Q: What does DFT-r2SCAN give for NiYbGe2 (Immm, No. 71)?
A: The interband ε2 (0.5 eV) is 69, the interband ε2 (0.75 eV) is 55, the interband ε2 (1 eV) is 31, the interband ε2 (1.25 eV) is 27, the interband ε2 (1.5 eV) is 23 and the interband ε2 (2 eV) is 17.

Task: estimate the DFT-r2SCAN result for Rh6TaZr5 (C2/m, No. 12).
Answer: interband ε2 (0.5 eV) 44, interband ε2 (0.75 eV) 40, interband ε2 (1 eV) 31, interband ε2 (1.25 eV) 26, interband ε2 (1.5 eV) 23 and interband ε2 (2 eV) 24

Task: estimate the r²SCAN+rVV10 result for AuBi4Te7 (P-3m1, No. 164).
Answer: interband ε2 (0.5 eV) 20, interband ε2 (0.75 eV) 25, interband ε2 (1 eV) 17, interband ε2 (1.25 eV) 19, interband ε2 (1.5 eV) 28 and interband ε2 (2 eV) 49

Task: estimate the DFT-r2SCAN result for AlCu2Mg (P63/mmc, No. 194).
Answer: interband ε2 (0.5 eV) 19, interband ε2 (0.75 eV) 16, interband ε2 (1 eV) 9.7, interband ε2 (1.25 eV) 8.3, interband ε2 (1.5 eV) 14 and interband ε2 (2 eV) 30

Q: What does DFT-r2SCAN give for Zn3Mg8Ca3 (Immm, No. 71)?
A: The interband ε2 (0.5 eV) is 126, the interband ε2 (0.75 eV) is 72, the interband ε2 (1 eV) is 41, the interband ε2 (1.25 eV) is 24, the interband ε2 (1.5 eV) is 16 and the interband ε2 (2 eV) is 9.1.

Q: What does DFT-r2SCAN give for CaGe3 (R-3m, No. 166)?
A: The interband ε2 (0.5 eV) is 138, the interband ε2 (0.75 eV) is 79, the interband ε2 (1 eV) is 51, the interband ε2 (1.25 eV) is 36, the interband ε2 (1.5 eV) is 31 and the interband ε2 (2 eV) is 21.

Q: What does DFT-r2SCAN give for Mg2Ag3Ge (P63/mmc)?
A: The interband ε2 (0.5 eV) is 36, the interband ε2 (0.75 eV) is 34, the interband ε2 (1 eV) is 32, the interband ε2 (1.25 eV) is 38, the interband ε2 (1.5 eV) is 44 and the interband ε2 (2 eV) is 25.

Task: estimate the DFT-r2SCAN result for SnHf4SiC2 (P-6m2, No. 187).
Answer: interband ε2 (0.5 eV) 63, interband ε2 (0.75 eV) 27, interband ε2 (1 eV) 20, interband ε2 (1.25 eV) 22, interband ε2 (1.5 eV) 21 and interband ε2 (2 eV) 16

Q: What does DFT-r2SCAN give for Ga12RuY4 (Im-3m, No. 229)?
A: The interband ε2 (0.5 eV) is 114, the interband ε2 (0.75 eV) is 63, the interband ε2 (1 eV) is 28, the interband ε2 (1.25 eV) is 31, the interband ε2 (1.5 eV) is 37 and the interband ε2 (2 eV) is 19.

Task: estimate the DFT-r2SCAN result for Ag5F6 (C2/m, No. 12).
Answer: interband ε2 (3 eV) 1.0 and interband ε2 (5 eV) 1.5

Q: What does DFT-r2SCAN give for In19Mg (P4/mmm, No. 123)?
A: The interband ε2 (3 eV) is 4.0 and the interband ε2 (5 eV) is 0.86.

Task: estimate the DFT-r2SCAN result for YPdBi (P63mc).
Answer: interband ε2 (3 eV) 15 and interband ε2 (5 eV) 8.8

Task: estimate the DFT-r2SCAN result for AgCa (Cmcm, No. 63).
Answer: interband ε2 (3 eV) 2.8 and interband ε2 (5 eV) 2.6

Q: What does DFT-r2SCAN give for AuPd3Sr2Ge4 (P-4m2, No. 115)?
A: The interband ε2 (3 eV) is 5.3 and the interband ε2 (5 eV) is 6.9.

Q: What does r²SCAN+rVV10 give for Sr2PdAu3Sb4 (P-4m2)?
A: The interband ε2 (0.5 eV) is 55, the interband ε2 (0.75 eV) is 46, the interband ε2 (1 eV) is 24, the interband ε2 (1.25 eV) is 15, the interband ε2 (1.5 eV) is 9.8 and the interband ε2 (2 eV) is 13.

Q: What does r²SCAN+rVV10 give for Tl3Se4H4 (P-1, No. 2)?
A: The interband ε2 (3 eV) is 4.1 and the interband ε2 (5 eV) is 6.4.

Task: estimate the DFT-r2SCAN result for Al7Cu2Sr3 (R-3m, No. 166).
Answer: interband ε2 (0.5 eV) 82, interband ε2 (0.75 eV) 45, interband ε2 (1 eV) 34, interband ε2 (1.25 eV) 29, interband ε2 (1.5 eV) 26 and interband ε2 (2 eV) 21

Task: estimate the DFT-r2SCAN result for AlYSi (I41md, No. 109).
Answer: interband ε2 (3 eV) 14 and interband ε2 (5 eV) 10

Task: estimate the DFT-r2SCAN result for PdRhSrSb2 (P4/nmm, No. 129).
Answer: interband ε2 (3 eV) 6.4 and interband ε2 (5 eV) 7.2

Q: What does DFT-r2SCAN give for Ru7Sr2B8 (P42/m, No. 84)?
A: The interband ε2 (0.5 eV) is 35, the interband ε2 (0.75 eV) is 18, the interband ε2 (1 eV) is 16, the interband ε2 (1.25 eV) is 17, the interband ε2 (1.5 eV) is 16 and the interband ε2 (2 eV) is 20.

Task: estimate the DFT-r2SCAN result for Rh3Ru2 (C2/m, No. 12).
Answer: interband ε2 (0.5 eV) 207, interband ε2 (0.75 eV) 106, interband ε2 (1 eV) 73, interband ε2 (1.25 eV) 66, interband ε2 (1.5 eV) 59 and interband ε2 (2 eV) 41

Task: estimate the DFT-r2SCAN result for ZrNb2Ru3 (Cmmm).
Answer: interband ε2 (0.5 eV) 69, interband ε2 (0.75 eV) 48, interband ε2 (1 eV) 35, interband ε2 (1.25 eV) 24, interband ε2 (1.5 eV) 22 and interband ε2 (2 eV) 26

Q: What does DFT-r2SCAN give for GaAu4Ag3 (Immm, No. 71)?
A: The interband ε2 (0.5 eV) is 73, the interband ε2 (0.75 eV) is 50, the interband ε2 (1 eV) is 32, the interband ε2 (1.25 eV) is 21, the interband ε2 (1.5 eV) is 13 and the interband ε2 (2 eV) is 6.5.

Q: What does DFT-r2SCAN give for Fe6RhPt (P4/mmm)?
A: The interband ε2 (3 eV) is 16 and the interband ε2 (5 eV) is 6.5.